Task: estimate the OFR2 result for HfPdTe4 in P-3m1.
Answer: conventional cell volume 165.6 Å³, number of formula units Z 1 and volume per atom 27.61 Å³

Task: estimate the r2SCAN result for UCa2Rb2O6 in C2/m, #12.
Answer: unit cell volume (22 atoms) 405.7 Å³

Q: What does r2SCAN give for Sb2B3N3Te3 in P321, #150?
A: The unit cell volume (Z = 1) is 241.0 Å³ and the volume per atom is 21.91 Å³.

Task: estimate the rVV10 result for Pb3GeSe8 in P2/m, #10.
Answer: unit cell volume (Z = 1) 323.9 Å³

Q: What does r2SCAN give for Ni2CaGe in R-3m, #166?
A: The conventional cell volume (hexagonal axes, 36 atoms) is 552.6 Å³.

Q: What does HSE06 give for β-PbO2 in P42/mnm?
A: The volume of the unit cell is 83.16 Å³ and the number of atoms in the cell is 6.

Q: What does PET-OMat-S (machine-learned potential) give for Li8SeS3 in Pm-3m, #221?
A: The unit cell volume is 192.6 Å³ and the number of formula units Z is 1.

Task: estimate the MS-PBEl result for ReRh3As4 in Pm, #6.
Answer: volume of the unit cell (Z = 1) 123.9 Å³